Simulation summary

According to DFT (r2SCAN), Y3RhIr2 (Cmmm) has a mean Bader atomic volume of yttrium of 13.9 Å^3, a mean Bader atomic volume of rhodium of 24.3 Å^3 and a mean Bader atomic volume of iridium of 26.8 Å^3.
According to r2SCAN+rVV10, C9H19BN4O5 (Cc, monoclinic) has a mean Bader atomic volume of carbon of 7.4 Å^3, a mean Bader atomic volume of hydrogen of 5.4 Å^3, a mean Bader atomic volume of boron of 1.2 Å^3, a mean Bader atomic volume of oxygen of 15.1 Å^3 and a mean Bader atomic volume of nitrogen of 9.1 Å^3.
At the DFT (r2SCAN) level, Fe2Ni5Pd5 (C2/m, monoclinic) shows a mean Bader atomic volume of iron of 10.3 Å^3, a mean Bader atomic volume of nickel of 11.3 Å^3 and a mean Bader atomic volume of palladium of 15.2 Å^3.
According to DFT (r2SCAN), rhombohedral barium bismuthate has a mean Bader atomic volume of barium of 24.0 Å^3, a mean Bader atomic volume of bismuth of 14.5 Å^3 and a mean Bader atomic volume of oxygen of 14.8 Å^3.